Computed values

r2SCAN with HSE06 band edges gives V_Se in Rh2Se4Zn (Fd-3m, No. 227) an unpaired-spin count for q = +2 of 0.00, an unpaired-spin count for q = +1 of 1, an unpaired-spin count for q = 0 of 0.00 and an unpaired-spin count for q = -1 of 1.
r2SCAN meta-GGA predicts that AlFeHf (Imma, No. 74) has a principal component of the electric field gradient at the aluminum site of 1.30 ×10²¹ V/m², a (V_xx − V_yy)/V_zz at the Al site of 0.80, an Al quadrupolar coupling constant C_Q (absolute value) of 4.62 MHz and an Al NQR frequency ν_NQR (highest line) of 1.26 MHz.
r2SCAN meta-GGA predicts that C6CdFeFr2N6 (Fm-3m, No. 225) has an electron effective mass m* of 0.63 m_0.
HSE06 hybrid DFT predicts that V_Pt in I6Li2O18Pt (P3, No. 143) has a (3+/0) defect level above the top of the valence band of 0.56 eV, a (3+/0) defect level below the bottom of the conduction band of 2.97 eV, a (0/-) defect level above the top of the valence band of 1.47 eV and a (0/-) defect level below the bottom of the conduction band of 2.06 eV.
r2SCAN meta-GGA predicts that Sn4Zr5 (P6_3/mcm, No. 193) has a zirconium 4d occupation number per atom of 3.2, an occupied Zr 4d band center relative to the Fermi level of -1.68 eV, a tin 5s occupation number per atom of 1.3, an occupied Sn 5s band center relative to the Fermi level of -7.74 eV, a tin 5p occupation number per atom of 2.9 and an occupied Sn 5p band center relative to the Fermi level of -2.66 eV.
r2SCAN meta-GGA predicts that SrBi2F11 (Ibam) has a mean Bader atomic volume of strontium of 16.5 Å3, a mean Bader atomic volume of bismuth of 12.7 Å3 and a mean Bader atomic volume of fluorine of 15.8 Å3.
HSE06 hybrid DFT predicts that Cu6La4MgS10 (P-1, No. 2) has a computed smallest valence-to-conduction band separation at the same k-point of 2.75 eV and a computed E_g (with SOC) of 2.51 eV.
r2SCAN meta-GGA gives Si11Y8 (Imm2, No. 44) a distance between nearest silicon atoms of 2.35 Å and an Y–Si nearest-neighbor distance of 2.89 Å.
AM05 predicts that Bi2LaMgNi2 (P-3m1, No. 164) has a computed energy gap of 0.00 eV.
HSE06+D3 gives C2H8MgN2O4S2 (P2_1/c, No. 14) (pressurized to 4 GPa) a longest O–neighbour distance in the first coordination sphere of 0.986 Å and a volumetric change of -17.63 %.
r2SCAN+rVV10 shifted to the HSE06 gap gives O3SbTl (P6_322, No. 182) a real part of the refractive index at 589 nm with the electric field perpendicular to c of 2.17 and a real part of the refractive index for E ∥ c at 589 nm of 2.13.
r2SCAN+rVV10 predicts that Fe2MnTe3 (P2_1/m, No. 11) has a computed energy gap of 0.00 eV.
LAK predicts that AsCV2 MAX phase has an a-axis length of 3.127 Å and a c of 11.352 Å. Experimentally, it has a = 3.11, c = 11.3 Å (MAX phase).
r2SCAN meta-GGA predicts that Sc3Te2S2 (C2/m) (at 600 K) has a median mean free path of heat-carrying phonons of 21 nm, a median group velocity of heat-carrying phonons of 2.4 km/s and a median relaxation time of heat-carrying phonons of 7.7 ps.
r2SCAN+U shifted to the HSE06 gap gives Ba3Co2O9Ru (Cm, No. 8) a n(0) of 2.36, an electronic contribution to the dielectric constant of 5.56, a refractive index at 589 nm of 2.52, a static electronic birefringence of 0.159, an optical birefringence at 589 nm of 0.220 and a direct absorption edge (α = 1 μm⁻¹) of 2.69 eV.
r2SCAN with HSE06 band edges predicts that Al_Hf in Ca2HfO4 (Pbam, No. 55) has a 300 K emission peak width (FWHM) for capture of a CBM electron by the 0 charge state of 0.76 eV.